Crystal & Symmetry & Functional & Result \\
\hline
Sc8As3Se4S & R-3m & r2SCAN & imaginary part of the interband dielectric function at 3 eV 6.3; imaginary part of the interband dielectric function at 5 eV 9.2 \\
ThTe & Pm-3m & r2SCAN+rVV10 & imaginary part of the interband dielectric function at 0.5 eV 37; imaginary part of the interband dielectric function at 0.75 eV 25; imaginary part of the interband dielectric function at 1 eV 20; imaginary part of the interband dielectric function at 1.25 eV 20; imaginary part of the interband dielectric function at 1.5 eV 19; imaginary part of the interband dielectric function at 2 eV 11 \\
CCo$_{2}$GeLa$_{2}$Sn & Cm, monoclinic & r2SCAN & imaginary part of the interband dielectric function at 3 eV 12; imaginary part of the interband dielectric function at 5 eV 9.8 \\
GaLaNiRhSb & P4/nmm, tetragonal & r2SCAN & imaginary part of the interband dielectric function at 3 eV 11; imaginary part of the interband dielectric function at 5 eV 8.4 \\
Sc2Zn16Ge & R3m & r2SCAN & imaginary part of the interband dielectric function at 0.5 eV 84; imaginary part of the interband dielectric function at 0.75 eV 61; imaginary part of the interband dielectric function at 1 eV 49; imaginary part of the interband dielectric function at 1.25 eV 36; imaginary part of the interband dielectric function at 1.5 eV 32; imaginary part of the interband dielectric function at 2 eV 30 \\
MgPdZn$_{11}$ & C2/m, monoclinic & r2SCAN & imaginary part of the interband dielectric function at 0.5 eV 113; imaginary part of the interband dielectric function at 0.75 eV 98; imaginary part of the interband dielectric function at 1 eV 67; imaginary part of the interband dielectric function at 1.25 eV 49; imaginary part of the interband dielectric function at 1.5 eV 38; imaginary part of the interband dielectric function at 2 eV 25 \\
MnPt$_{3}$ & I4/mmm, tetragonal & r2SCAN & imaginary part of the interband dielectric function at 0.5 eV 115; imaginary part of the interband dielectric function at 0.75 eV 63; imaginary part of the interband dielectric function at 1 eV 41; imaginary part of the interband dielectric function at 1.25 eV 38; imaginary part of the interband dielectric function at 1.5 eV 40; imaginary part of the interband dielectric function at 2 eV 30 \\
ScMnB4 & P6/mmm & r2SCAN & imaginary part of the interband dielectric function at 0.5 eV 16; imaginary part of the interband dielectric function at 0.75 eV 18; imaginary part of the interband dielectric function at 1 eV 21; imaginary part of the interband dielectric function at 1.25 eV 20; imaginary part of the interband dielectric function at 1.5 eV 19; imaginary part of the interband dielectric function at 2 eV 16 \\
Al$_{2}$BaGe$_{2}$ & I4/mmm, tetragonal & r2SCAN & imaginary part of the interband dielectric function at 3 eV 30; imaginary part of the interband dielectric function at 5 eV 8.8 \\
Mg$_{2}$Pd$_{2}$Pt$_{3}$ & C2/m, monoclinic & r2SCAN & imaginary part of the interband dielectric function at 0.5 eV 79; imaginary part of the interband dielectric function at 0.75 eV 57; imaginary part of the interband dielectric function at 1 eV 48; imaginary part of the interband dielectric function at 1.25 eV 42; imaginary part of the interband dielectric function at 1.5 eV 36; imaginary part of the interband dielectric function at 2 eV 23 \\
B$_{2}$CCu$_{2}$NY$_{2}$ & P4mm, tetragonal & r2SCAN & imaginary part of the interband dielectric function at 0.5 eV 39; imaginary part of the interband dielectric function at 0.75 eV 23; imaginary part of the interband dielectric function at 1 eV 20; imaginary part of the interband dielectric function at 1.25 eV 23; imaginary part of the interband dielectric function at 1.5 eV 21; imaginary part of the interband dielectric function at 2 eV 11 \\
IrPt$_{2}$Se$_{6}$ & C2/m, monoclinic & r2SCAN+rVV10 & imaginary part of the interband dielectric function at 3 eV 13; imaginary part of the interband dielectric function at 5 eV 5.1 \\
Mg2ZnBi2 & Ibam & r2SCAN+rVV10 & imaginary part of the interband dielectric function at 0.5 eV 11; imaginary part of the interband dielectric function at 0.75 eV 11; imaginary part of the interband dielectric function at 1 eV 11; imaginary part of the interband dielectric function at 1.25 eV 12; imaginary part of the interband dielectric function at 1.5 eV 14; imaginary part of the interband dielectric function at 2 eV 24 \\
BaGe$_{2}$Ir$_{2}$ & Fddd, orthorhombic & r2SCAN & imaginary part of the interband dielectric function at 3 eV 9.6; imaginary part of the interband dielectric function at 5 eV 7.7 \\
Au3In2 & P-3m1 & r2SCAN & imaginary part of the interband dielectric function at 0.5 eV 64; imaginary part of the interband dielectric function at 0.75 eV 51; imaginary part of the interband dielectric function at 1 eV 31; imaginary part of the interband dielectric function at 1.25 eV 37; imaginary part of the interband dielectric function at 1.5 eV 33; imaginary part of the interband dielectric function at 2 eV 17 \\
BCRu$_{6}$Sc$_{2}$ & Fm$\bar{3}$m, cubic & r2SCAN & imaginary part of the interband dielectric function at 3 eV 29; imaginary part of the interband dielectric function at 5 eV 8.4 \\
CaMg$_{3}$Y$_{2}$ & P4/mmm, tetragonal & r2SCAN & imaginary part of the interband dielectric function at 0.5 eV 66; imaginary part of the interband dielectric function at 0.75 eV 38; imaginary part of the interband dielectric function at 1 eV 17; imaginary part of the interband dielectric function at 1.25 eV 16; imaginary part of the interband dielectric function at 1.5 eV 17; imaginary part of the interband dielectric function at 2 eV 14 \\
BIn$_{2}$OSc$_{6}$ & Fm$\bar{3}$m, cubic & r2SCAN & imaginary part of the interband dielectric function at 0.5 eV 0.00; imaginary part of the interband dielectric function at 0.75 eV 0.90; imaginary part of the interband dielectric function at 1 eV 22; imaginary part of the interband dielectric function at 1.25 eV 25; imaginary part of the interband dielectric function at 1.5 eV 23; imaginary part of the interband dielectric function at 2 eV 17 \\
YZn11 & I41/amd & r2SCAN & imaginary part of the interband dielectric function at 3 eV 20; imaginary part of the interband dielectric function at 5 eV 4.7 \\
As$_{4}$Mg$_{3}$Ni$_{4}$ & Immm, orthorhombic & r2SCAN & imaginary part of the interband dielectric function at 3 eV 14; imaginary part of the interband dielectric function at 5 eV 10 \\
BaRh$_{2}$Si & Pmmn, orthorhombic & r2SCAN & imaginary part of the interband dielectric function at 3 eV 12; imaginary part of the interband dielectric function at 5 eV 5.6 \\
CoTaTe$_{5}$ & Cmcm, orthorhombic & r2SCAN+rVV10 & imaginary part of the interband dielectric function at 0.5 eV 31; imaginary part of the interband dielectric function at 0.75 eV 23; imaginary part of the interband dielectric function at 1 eV 22; imaginary part of the interband dielectric function at 1.25 eV 17; imaginary part of the interband dielectric function at 1.5 eV 13; imaginary part of the interband dielectric function at 2 eV 15 \\
La$_{2}$Pt$_{4}$Si$_{3}$Sn & P$\bar{4}$m2, tetragonal & r2SCAN & imaginary part of the interband dielectric function at 3 eV 7.9; imaginary part of the interband dielectric function at 5 eV 8.1 \\
GaPtY$_{2}$ & P4/mmm, tetragonal & r2SCAN & imaginary part of the interband dielectric function at 3 eV 11; imaginary part of the interband dielectric function at 5 eV 8.5 \\
LaPS & Pnma, orthorhombic & r2SCAN & imaginary part of the interband dielectric function at 3 eV 5.5; imaginary part of the interband dielectric function at 5 eV 11 \\
Ag$_{3}$Y$_{2}$Zn & Fmmm, orthorhombic & r2SCAN & imaginary part of the interband dielectric function at 3 eV 6.0; imaginary part of the interband dielectric function at 5 eV 5.2 \\
Ga$_{4}$Pt$_{2}$Sc$_{3}$ & C2/m, monoclinic & r2SCAN & imaginary part of the interband dielectric function at 3 eV 13; imaginary part of the interband dielectric function at 5 eV 11 \\
IrMgP & P2$_{1}$/c, monoclinic & r2SCAN & imaginary part of the interband dielectric function at 3 eV 15; imaginary part of the interband dielectric function at 5 eV 10 \\
La2Cu3Zn4Al & P-4m2 & r2SCAN & imaginary part of the interband dielectric function at 0.5 eV 126; imaginary part of the interband dielectric function at 0.75 eV 60; imaginary part of the interband dielectric function at 1 eV 34; imaginary part of the interband dielectric function at 1.25 eV 22; imaginary part of the interband dielectric function at 1.5 eV 16; imaginary part of the interband dielectric function at 2 eV 12 \\
AgPt$_{3}$Sr$_{2}$Zn$_{4}$ & P$\bar{4}$m2, tetragonal & r2SCAN & imaginary part of the interband dielectric function at 3 eV 9.0; imaginary part of the interband dielectric function at 5 eV 3.8 \\
Co$_{3}$Ge$_{2}$Y & P6/mmm, hexagonal & r2SCAN & imaginary part of the interband dielectric function at 0.5 eV 51; imaginary part of the interband dielectric function at 0.75 eV 43; imaginary part of the interband dielectric function at 1 eV 31; imaginary part of the interband dielectric function at 1.25 eV 18; imaginary part of the interband dielectric function at 1.5 eV 18; imaginary part of the interband dielectric function at 2 eV 14 \\
AgPdSc$_{4}$Zn$_{2}$ & R$\bar{3}$m, rhombohedral & r2SCAN & imaginary part of the interband dielectric function at 0.5 eV 52; imaginary part of the interband dielectric function at 0.75 eV 16; imaginary part of the interband dielectric function at 1 eV 8.0; imaginary part of the interband dielectric function at 1.25 eV 8.3; imaginary part of the interband dielectric function at 1.5 eV 9.9; imaginary part of the interband dielectric function at 2 eV 8.1 \\